TiPdSb [P-62m]
functional: r²SCAN
theoretical bandgap: 0.0 eV

triclinic C<sub>20</sub>H<sub>36</sub>I<sub>2</sub>N<sub>4</sub>NiO<sub>2</sub> [P-1]
functional: r2SCAN+rVV10
average atomic basin volume of nitrogen from Bader analysis: 10.8 Å3
average atomic basin volume of hydrogen from Bader analysis: 6.7 Å3
average atomic basin volume of nickel from Bader analysis: 14.1 Å3
average atomic basin volume of carbon from Bader analysis: 8.7 Å3
average atomic basin volume of oxygen from Bader analysis: 13.5 Å3
average atomic basin volume of iodine from Bader analysis: 47.6 Å3

orthorhombic Au<sub>2</sub>K<sub>2</sub>Te<sub>4</sub>Ti [C222]
functional: PBEsol
theoretical E<sub>g</sub>^dir: 0.634 eV

tetragonal Au<sub>2</sub>Mn [I4/mmm]
functional: r²SCAN
interband contribution to ε<sub>2</sub> at 0.5 eV: 21
interband contribution to ε<sub>2</sub> at 0.75 eV: 22
interband contribution to ε<sub>2</sub> at 1 eV: 9.4
interband contribution to ε<sub>2</sub> at 1.25 eV: 6.9
interband contribution to ε<sub>2</sub> at 1.5 eV: 8.9
interband contribution to ε<sub>2</sub> at 2 eV: 8.4

tetragonal AgAl<sub>3</sub>Ru<sub>4</sub>Ti<sub>2</sub> [P4mm]
functional: r²SCAN
density of electronic states g(E) within roughly 0.2 eV on either side of the Fermi level: 0.378 states/eV per atom

rhombohedral strontium hafnate (SrHfO<sub>3</sub>) [R-3], T/K = 300
functional: r²SCAN
a-axis lattice thermal conductivity of a single 100 nm grain: 4.9 W m⁻¹ K⁻¹
b-axis κ<sub>ph</sub> within one 100 nm crystallite: 4.9 W m⁻¹ K⁻¹
lattice thermal conductivity along the c axis within a single 100 nm grain: 3.2 W m⁻¹ K⁻¹

Heusler Co<sub>2</sub>SiTi(110) slab, terminated by Co2SiTi over Co2SiTi
functional: r²SCAN
local magnetic moment of the topmost Co atoms: 0.79 μB

hexagonal barium manganite (BaMnO<sub>3</sub>) [P6<sub>3</sub>mc]
functional: vdW-DF-cx
E<sub>form</sub>: -2.5 eV atom⁻¹

V2O3(OH)2 [C2/m]
functional: r2SCAN+rVV10
interlayer sliding barrier: 20.08 meV/Å²
sliding energy barrier (higher value if there are two interlayer gaps): 20.08 meV/Å²

amorphous 37In<sub>2</sub>O<sub>3</sub>–63ZnO (mol%)
functional: r2SCAN+rVV10
remark: a learned potential made the glass
mass density ρ<sub>m</sub>: 6.41 g/cm3

La4Ni3Zn [Pmm2]
functional: r²SCAN
La 5d electron count per atom (filled states): 2.4
occupied La 5d band centre relative to E<sub>F</sub>: -1.77 eV
La 4f electron count per atom (filled states): 0.2
occupied La 4f band centre relative to E<sub>F</sub>: -1.41 eV
Ni 3d electron count per atom (filled states): 8.9
occupied Ni 3d band centre relative to E<sub>F</sub>: -1.76 eV

monoclinic CoFeNi<sub>10</sub>Pd<sub>4</sub> [C2/m], ε_[010] = -0.5%, uniaxial
functional: EAM (force field)
atomic volume: 12 Å³ per atom